Computed values

r2SCAN run on Ba3IrO7 (P4/mbm, tetragonal) (remark: the magnetic order is undecided) finished: net spin moment = 0.09 μ_B/atom
r2SCAN+U run on Ca2Mn3O8 (C2/m, monoclinic), evaluated at temperature T = 300 K finished: phonon frequency below which 50% of the heat is carried = 91 1/cm, phonon frequency below which 90% of the heat is carried = 218 1/cm
r2SCAN with HSE06 band edges run on CaO2 (C2/c, monoclinic), Cl_O finished: zero-phonon transition energy for electron capture by the q = 0 defect = 3.35 eV, d_FC (electron capture, initial charge state 0) = 1.91 eV, average phonon energy for electron capture in charge state 0 = 35 meV, lower bound on the Huang–Rhys factor S for electron capture in charge state 0 = 54.4, classical CC-diagram barrier to nonradiative electron trapping by a defect of charge 0 = 0.28 eV, PL band maximum ħω_max for radiative capture of a CBM electron in charge state 0 = 1.45 eV
r2SCAN run on W3NiIr4 (I4/mmm, tetragonal) finished: imaginary part of the interband dielectric function at 0.5 eV = 92, imaginary part of the interband dielectric function at 0.75 eV = 66, imaginary part of the interband dielectric function at 1 eV = 57, imaginary part of the interband dielectric function at 1.25 eV = 40, imaginary part of the interband dielectric function at 1.5 eV = 39, imaginary part of the interband dielectric function at 2 eV = 38
r2SCAN run on ZrNb2AlB8 (P6/mmm, hexagonal) finished: density of electronic states at ε_F = 0.22 per eV per atom
r2SCAN run on Zr3Pd7 (C2/m, monoclinic) finished: heat of formation = -0.76 eV per atom
optB86b-vdW run on Zn2InAlS5 (P31m) finished: net spin moment = 0.00 μ_B/atom
r2SCAN run on VMoPd4 (Pmmm) finished: volume dependence of the magnetic moment, ∂ln m/∂ln V = 2.94, bulk modulus = 207 GPa